## trigonal V2CTe2 [P-3m1]
r²SCAN+rVV10 results
energy above hull: 150 meV/atom
cohesive energy: 4.95 eV/atom
states at Fermi level: 0.41 per eV per atom
unenhanced Sommerfeld coefficient: 4.75 mJ/(mol K²)
density: 7.04 g/cm³
formation energy with spin-orbit coupling: -0.425 eV/atom

## hexagonal Zr4AlSnC2 [P-6m2]
DFT-r2SCAN results
energy above hull: 33 meV/atom
cohesive energy: 6.42 eV/atom
states at Fermi level: 0.31 per eV per atom
unenhanced Sommerfeld coefficient: 5.92 mJ/(mol K²)
density: 6.26 g/cm³
formation energy with spin-orbit coupling: -0.817 eV/atom